DFT results

AuYSrS3 (Cmcm) was studied in PET-OMat-S (machine-learned potential), where its unit cell volume (24 atoms) equals 554.4 Å³. AlB2-type lutetium diboride was studied in HSE12s, where its unit cell volume (3 atoms) equals 33.74 Å³ and its volume per atom equals 11.25 Å³. SnCo2Fe (P4/mmm) was studied in DFT-LDA (remark: doubtful: it relaxed to a cell whose proportions differ from the given one's by over 8%), where its unit cell volume (4 atoms) equals 49.07 Å³. Within PET-OMAD-S (machine-learned potential), Ta3HfN4 (R-3m) is found to have a unit cell volume (hexagonal axes) of 255.5 Å³ and a number of atoms in the cell of 24. Within DFT (r2SCAN), TaSiAs (P4/nmm) is found to have a unit cell volume of 96.65 Å³ and a number of formula units Z of 2. hafnium(IV) sulfide (P42/nmc) was studied in DFT (r2SCAN), where its unit cell volume equals 122.8 Å³, its number of formula units Z equals 2 and its volume per atom equals 20.46 Å³. antiperovskite InCo3N was studied in PET-OMat-S (machine-learned potential), where its unit cell volume equals 57.13 Å³, its number of atoms in the cell equals 5 and its volume per atom equals 11.43 Å³. Cu7Pd (Pmm2) was studied in DFT (PBE), where its unit cell volume (8 atoms) equals 99.38 Å³. tungsten(VI) sulfide (P4/nmm) was studied in GFN1-xTB (tight binding) (remark: doubtful: it relaxed to a cell whose proportions differ from the given one's by over 8%), where its unit cell volume equals 214.3 Å³ and its number of formula units Z equals 2. Within SOGGA11, Ca2BiSbO7 (Imma) is found to have a unit cell volume of 622.4 Å³ and a number of formula units Z of 4. Within DFT (r2SCAN), BaSbF5 (Pbcm) is found to have a unit cell volume of 491.4 Å³ and a number of atoms in the cell of 28. AuAl (P6/mmm) was studied in r²SCAN-L, where its unit cell volume equals 117.7 Å³, its number of atoms in the cell equals 6 and its volume per atom equals 19.62 Å³. CuAg6Au5 (Immm) was studied in DFT (PBEsol), where its unit cell volume equals 392.9 Å³ and its number of atoms in the cell equals 24. Zn2Ni6Sc3 (Im-3m) was studied in DFT (r2SCAN), where its unit cell volume (Z = 4) equals 622.6 Å³ and its volume per atom equals 14.15 Å³. stannite ZnCu2GeTe4 was studied in PET-OMat-S (machine-learned potential), where its unit cell volume equals 448.2 Å³ and its number of atoms in the cell equals 16. MgLiAsO4 (I-4) was studied in SevenNet-0 (machine-learned potential), where its unit cell volume (Z = 2) equals 192.2 Å³. NiPdRh4 (Amm2) was studied in DFT (r2SCAN), where its unit cell volume (12 atoms) equals 165.1 Å³. Within DFT (r2SCAN), Cd2Li3SiAs (P-4m2) is found to have a unit cell volume (7 atoms) of 127.1 Å³. RhAg2NaF6 (Fm-3m) was studied in DFT (r2SCAN), where its unit cell volume equals 543.2 Å³ and its number of atoms in the cell equals 40. CaMg3La2 (P4/mmm) was studied in PET-OMat-S (machine-learned potential), where its unit cell volume equals 187.6 Å³ and its number of formula units Z equals 1. In4AuCu (I422) was studied in PET-MAD-S 1.6 (machine-learned potential), where its unit cell volume equals 251.1 Å³, its number of formula units Z equals 2 and its volume per atom equals 20.92 Å³. Within DFT (r2SCAN), K2Ir2Te3Se (Cm) is found to have a unit cell volume of 430.1 Å³ and a number of formula units Z of 2. Within DFT (r2SCAN), InPdSc2 (P4/mmm) is found to have a unit cell volume (4 atoms) of 80.80 Å³. Within hybrid DFT (HSE06), NaGaIn2Br6 (R-3) is found to have a unit cell volume (hexagonal axes, 30 atoms) of 957.8 Å³ and a volume per atom of 31.93 Å³. germanium disulphide (I-42d) was studied in DFT (PBEsol), where its unit cell volume equals 281.8 Å³, its number of formula units Z equals 4 and its volume per atom equals 23.48 Å³. CdPb4Se2Te3 (I4mm) was studied in DFT (PBEsol), where its unit cell volume (20 atoms) equals 603.9 Å³. Sn8Cu5Au3 (P-3m1) was studied in vdW-DF-cx, where its unit cell volume equals 326.2 Å³ and its number of atoms in the cell equals 16. Ga2Au (Fm-3m) was studied in DFT (PBEsol), where its unit cell volume (12 atoms) equals 225.4 Å³ and its volume per atom equals 18.78 Å³. SmRu2 (P63/mmc) was studied in DFT (r2SCAN), where its unit cell volume (Z = 4) equals 217.2 Å³. Al3GaAs2N6 (P3m1) was studied in DFT (PBE), where its unit cell volume equals 155.0 Å³ and its number of formula units Z equals 1. Os2UP2 (I4/mmm) was studied in DFT (r2SCAN), where its unit cell volume (10 atoms) equals 158.0 Å³ and its volume per atom equals 15.80 Å³. Within optB88-vdW, CrLiGe2O6 pyroxene is found to have a unit cell volume of 440.0 Å³ and a number of atoms in the cell of 40.